Computed values

Ba3SrSn2O8 [Cm] by r²SCAN → energy of mixing from Sr2SnO4 and Ba2SnO4 in the Cmce structure 9.505 meV/atom